{"formula": "In₂HfF₈", "sg": "C2/m", "xc": "DFT (PBEsol)", "remark": "doubtful", "transverse speed of sound in a polycrystal [km/s]": 1.545, "elastic Debye temperature [K]": 198.8}
{"formula": "PtSn₂ZrSe₈", "sg": "C2", "case": "two-dimensional crystal, layer count 1", "xc": "r2SCAN+rVV10", "cleavage energy [J/m2]": 0.30}
{"formula": "TaCr₃Cu₂S₈", "sg": "R-3m", "xc": "DFT (r2SCAN)", "nearest neighbours (Cu–S) [Å]": 2.24, "nearest neighbours (Cr–S) [Å]": 2.40, "nearest neighbours (Ta–S) [Å]": 2.45}
{"formula": "Sc₂CF₂", "sg": "R-3m", "xc": "mTASK", "calculated band gap [eV]": 1.88}
{"formula": "LaAlₓSc₁₋ₓO₃ (x = 0.5)/PbTiO₃ heterojunction on SrTiO₃(001)", "xc": "a dielectric-dependent hybrid + SOC", "remark": "this method failed a lab check: barrier for electrons", "electron barrier from the first layer into the second [eV]": -2.780}
{"formula": "KSr3Cu4Cl12", "sg": "R32", "xc": "r2SCAN+U+rVV10", "nearest neighbours (Cu–Cl) [Å]": 2.19, "nearest neighbours (Sr–Cl) [Å]": 2.83, "nearest neighbours (K–Cl) [Å]": 3.21}
{"formula": "V2WMn", "sg": "F-43m", "xc": "DFT (r2SCAN)", "permittivity at 633 nm (ε1)": 3.9, "permittivity at 633 nm (ε2)": 41}
{"formula": "ordered spinel NiLi₂Ge₃O₈", "xc": "r2SCAN+U and HSE06", "static dielectric constant": 8.4}
{"formula": "Ba₇ZrB₆O₁₈", "sg": "R-3", "case": "V_O defect, 18f site, fractional coordinates 0.04, 0.87, 0.17", "xc": "DD-RSH-CAM", "transition level above valence band (-1/-2) [eV]": 7.32}
{"formula": "LaPd3 on O-terminated diamond(001)", "xc": "DFT (r2SCAN)", "interface energy [J/m²]": -3.22}
{"formula": "AuCa₂", "sg": "Pnma", "xc": "DFT (r2SCAN)", "resistivity times mean free path along worst axis [×10⁻¹⁶ Ω m²]": 23.5}
{"formula": "PdCe₂S₄", "sg": "Fdd2", "xc": "DFT (r2SCAN)", "energy above hull [meV/atom]": 72, "cohesive energy [eV/atom]": 5.21, "density [g/cm³]": 5.58}
{"formula": "wurtz-kesterite ZnAg₂SiS₄", "xc": "hybrid DFT (HSE06)", "calculated least direct gap [eV]": 3.07, "calculated band gap with spin-orbit coupling [eV]": 2.95, "experimental value": "optical gap = 3.28 eV, band gap = 3.28 eV (monoclinic, direct)"}
{"formula": "CrMnSeO₆", "sg": "P2₁2₁2", "xc": "r2SCAN+U+rVV10", "density [g/cm³]": 4.24, "energy above competing phases [meV/atom]": 148}
{"formula": "C26H40O2", "sg": "P-1", "xc": "r2SCAN+rVV10", "field gradient Vzz (O) [×10²¹ V/m²]": 16.8, "field gradient's asymmetry (O)": 0.65, "quadrupole coupling size (O) [MHz]": 10.4, "highest NQR line (O) [MHz]": 2.92}
{"formula": "In₂Rh", "sg": "I4/mcm", "xc": "hybrid DFT (HSE06)", "density of states within about 0.4 eV of the Fermi level [states/eV per atom]": 0.409}